AlB$_{2}$P$_{3}$ (P$\bar{6}$m2, #187) by PBE+D3(BJ) => cell volume (Z = 2) 184.6 Å³
SrMg$_{2}$P$_{2}$O$_{8}$ (P$\bar{3}$, #147) by r²SCAN => cell volume 186.0 Å³, number of atoms in the cell 13, volume per atom 14.31 Å³
SnMnSb (Fmmm, #69) by r²SCAN => cell volume (Z = 8) 521.5 Å³
Rb$_{2}$TeCl$_{4}$I$_{2}$ (I4/m, #87) by HSE06 => cell volume (Z = 2) 686.9 Å³, volume per atom 38.16 Å³
A15 Nb3Sn (Pm-3n) by PBEsol => cell volume (8 atoms) 145.2 Å³
Bi2(SeO3)3 (P21/c) by r²SCAN => cell volume 874.7 Å³, number of atoms in the cell 56
ZnSnGeO5 (No. 15) by SevenNet-l3i5 (machine-learned potential) => cell volume 433.4 Å³, number of formula units Z 4, volume per atom 13.54 Å³
(SBr3)(SO3Cl) (P-1) by r2SCAN+D4 => cell volume 441.5 Å³, number of formula units Z 2